First-principles data

When orthorhombic potassium lithium lutetium antimonide (K2LiLuSb2) [Ibam, no. 72] is calculated with r2SCAN+rVV10, the energy spacing of the two uppermost valence bands is 0.58 eV. We ran r2SCAN+rVV10 on cubic Rb3Bi [Fm-3m, no. 225] and found that its energy spacing of the two uppermost valence bands is 0.00 eV.